| formula | symmetry | method | remark | result |
|---|---|---|---|---|
| orthorhombic YAlSe₃ | Pnma | r2SCAN meta-GGA | - | unit cell volume 478.6 Å³; number of atoms in the cell 20 |
| trigonal Sn₃SSeTe | P3m1 | r2SCAN meta-GGA | - | volume of the unit cell (Z = 1) 170.5 Å³ |
| orthorhombic Zn₄SSe₂Te | Pmm2 | PET-MAD-S 1.6 (machine-learned potential) | - | conventional cell volume (8 atoms) 185.9 Å³; volume per atom 23.23 Å³ |
| monoclinic Li₂Zr₂MnF₁₄ | C2/m | PBE+U | - | volume of the conventional unit cell 525.5 Å³; number of atoms in the cell 38 |
| monoclinic SiGe | Cc | PET-OMAD-S (machine-learned potential) | - | cell volume 679.2 Å³; number of formula units Z 16 |
| tetragonal Ba₄Bi₂S | I4/mmm | SG4 | - | volume of the conventional unit cell 603.3 Å³; number of formula units Z 2 |
| Zr7C3N4 | R-3m | r2SCAN meta-GGA | - | cell volume (hexagonal axes, Z = 3) 526.2 Å³ |
| cubic Ga₈SbP₇ | F4̄3m | r2SCAN meta-GGA | - | volume of the unit cell 1361 Å³; number of formula units Z 4 |
| orthorhombic Pb₂SnTiO₆ | Pmm2 | DFT (PBEsol) | - | cell volume V 131.5 Å³; number of atoms in the cell 10 |
| orthorhombic Tl₂SrGeO₄ | Pmn2₁ | r²SCAN+rVV10 | - | unit cell volume (Z = 2) 317.6 Å³ |
| monoclinic ordered Al₀.₅Ga₀.₅Se | Cm | rVV10 | - | unit cell volume 617.2 Å³; number of atoms in the cell 24 |
| tetragonal Ge₂C | I4̄m2 | DFT (PBEsol) | - | volume of the unit cell 179.9 Å³; number of atoms in the cell 12; volume per atom 14.99 Å³ |
| tetragonal Sr₃FeRhO₇ | I4mm | r2SCAN meta-GGA | - | cell volume 304.1 Å³; number of formula units Z 2; volume per atom 12.67 Å³ |
| tetragonal LiNi₄O₄F | I4/mmm | r²SCAN+U | - | volume of the conventional unit cell 180.8 Å³; number of formula units Z 2; volume per atom 9.040 Å³ |
| cubic Mg₃Ag₂Se₄ | P4̄3m | DFT (PBEsol) | - | cell volume (Z = 1) 223.2 Å³ |
| Al4As3Sb | I-42m | MACE-MPA-0+D3(BJ) (machine-learned potential) | - | unit cell volume (32 atoms) 767.0 Å³ |
| TiNbAl | P63/mmc | r²SCAN+SOC | - | volume of the unit cell (6 atoms) 100.2 Å³ |
| tetragonal IrNi₂ZnB | P4/mmm | r2SCAN meta-GGA | - | unit-cell volume 58.24 Å³; number of formula units Z 1; volume per atom 11.65 Å³ |
| trigonal Na₇Sr₈Mg₉ | P3̄m1 | r2SCAN meta-GGA | - | volume of the unit cell (Z = 1) 857.3 Å³ |
| tetragonal Ba₂Sc₂O₅ | P4/mmm | MACE-MPA-0 (machine-learned potential) | - | volume of the unit cell 146.2 Å³; number of formula units Z 1 |
| monoclinic Cs₂U₂O₇ | C2/m | r2SCAN meta-GGA | - | cell volume V (22 atoms) 437.6 Å³ |
| tetragonal CsNaHf₂Ta₃₂Bi₄ | P4/mmm | r²SCAN+rVV10 | - | conventional cell volume 793.2 Å³; number of atoms in the cell 40 |
| orthorhombic LiTlZn₂O₄ | Pmn2₁ | r²SCAN+rVV10 | - | unit cell volume (Z = 2) 199.7 Å³ |
| tetragonal BaSrHfTiO₆ | P4₂/mmc | DFT (PBEsol) | - | unit cell volume (20 atoms) 262.5 Å³ |
| rhombohedral GaBNSb | R3m | DFT (PBEsol) | - | conventional cell volume (hexagonal axes, Z = 3) 180.3 Å³ |
| GdRhGa | P-62m | DFT (PBEsol) | - | conventional cell volume (9 atoms) 168.1 Å³ |
| LaNaOSe | P4/nmm | BEEF-vdW | - | unit cell volume 175.1 Å³; number of atoms in the cell 8 |
| Mg2Al2MnS6 | C2/m | MACE-MPA-0 (machine-learned potential) | - | unit cell volume (22 atoms) 398.0 Å³ |
| rhombohedral GeSbTe₃ | R3̄ | r²SCAN+D3(BJ) | - | cell volume (hexagonal axes, Z = 6) 974.5 Å³ |
| hexagonal NbCo₆Ge₆ | P6/mmm | MACE-MPA-0 (machine-learned potential) | - | volume of the conventional unit cell 170.7 Å³; number of atoms in the cell 13 |
| monoclinic Sr₂SiCN₄ | C2/m | r2SCAN meta-GGA | - | volume of the conventional unit cell 291.5 Å³; number of formula units Z 2; volume per atom 18.22 Å³ |
| cubic MnFe₃ | Pm3̄m | DFT (PBEsol) | doubtful | unit-cell volume 41.98 Å³; number of atoms in the cell 4 |